orthorhombic CoSe2 (space group Pnnm), (010) surface, 8.6 Å film
functional: PBEsol+DMFT
electronic heat capacity coefficient γ: 12.525 mJ/(mol K²)

tetragonal HfTiFe8Zn2 (space group P-4m2), 1 + 1 superlattice
functional: PBEsol+DMFT
electronic heat capacity coefficient γ: 143.9 mJ/(mol K²)

hexagonal VO2 (space group P63mc)
functional: PBEsol+DMFT
electronic heat capacity coefficient γ: 32.16 mJ/(mol K²)

orthorhombic ScTiAu2 (space group Pmm2), 1 + 1 superlattice
functional: PBEsol+DMFT
electronic heat capacity coefficient γ: 12.684 mJ/(mol K²)